First-principles data

Within DFT (r2SCAN), Pt8V (I4/mmm) is found to have a mean Bader charge on vanadium atoms of 1.50 e and a mean Bader charge on platinum atoms of -0.19 e. Within r2SCAN+rVV10 shifted to the HSE06 gap, Cd3CuBr8 (C2/m) is found to have a static index of refraction (electronic only) of 2.04, a clamped-ion dielectric permittivity ε(∞) of 4.14, a real part of the complex refractive index at 589 nm of 2.25, a double refraction at long wavelengths of 0.156, a Δn at 589 nm of 0.235 and a direct absorption edge (α = 1 μm⁻¹) of 2.17 eV.